Computed values

r2SCAN predicts that NH4FeS2 [I-42d] has a ρ of 2.10 g cm⁻³, a signed distance to the hull of all other phases (positive above) of 19 meV per atom and a cohesive energy Ec of 3.53 eV atom⁻¹. r2SCAN gives intermetallic WOs3Ir [P2_1/m] a ρ of 21.89 g cm⁻³, a cohesive energy Ec of 8.04 eV atom⁻¹ and an electronic density of states at the Fermi level N(EF) of 0.53 per eV per atom. r²SCAN+D4 gives the mercury telluride HgTe [P6_3/mmc] a ρ of 9.64 g cm⁻³, a signed distance to the hull of all other phases (positive above) of 180 meV per atom and an electronic density of states at the Fermi level N(EF) of 0.43 per eV per atom. As measured, HgTe (coloradoite, F-43m) has a density of 8.07 g/cm³ (natural mineral, specific gravity). r²SCAN+U gives CaMnO2 [Pmmn] a ρ of 4.29 g cm⁻³. r²SCAN+rVV10 gives the sodium beryllium fluoride NaBe2F5 [P321] a ρ of 2.73 g cm⁻³, a signed distance to the hull of all other phases (positive above) of 61 meV per atom and a cohesive energy Ec of 5.03 eV atom⁻¹. PBE gives ordered Li2HfSe1.5S1.5 [P-62m] a ρ of 5.08 g cm⁻³, a signed distance to the hull of all other phases (positive above) of 27 meV per atom and a cohesive energy Ec of 4.39 eV atom⁻¹. r2SCAN gives the lanthanum platinum carbide LaPtC [P4/mmm] a ρ of 9.78 g cm⁻³, a signed distance to the hull of all other phases (positive above) of 221 meV per atom, a cohesive energy Ec of 6.37 eV atom⁻¹ and an electronic density of states at the Fermi level N(EF) of 0.41 per eV per atom. r2SCAN gives the lithium palladium platinum oxide Li2Pd2PtO7 [C2/m] a ρ of 6.75 g cm⁻³, a signed distance to the hull of all other phases (positive above) of 68 meV per atom and a cohesive energy Ec of 4.02 eV atom⁻¹.